We ran r2SCAN+U on Li5CrCl8 (Cmmm) and found that its bulk modulus K is 26 GPa.

We ran r2SCANh on Cu17AuIn9Ga9O36 (P3m1) and found that its mean atomic volume is 12 Å^3/atom.

We ran r2SCAN meta-GGA on Ag3(AsF6)F6 (P-1) and found that its band gap pressure coefficient is 67.2 meV/GPa, its calculated derivative of the band gap with respect to ln V is -1.28 eV, its calculated direct band gap deformation potential ∂E_g,dir/∂ln V is -1.39 eV, its volume scaling exponent of the magnetic moment is -1.08 and its inverse volume compressibility is 19.0 GPa.

When Zr2FeIr (P4/mmm) (spins parallel) is calculated with DFT (PBEsol), the mean atomic volume is 17 Å^3/atom.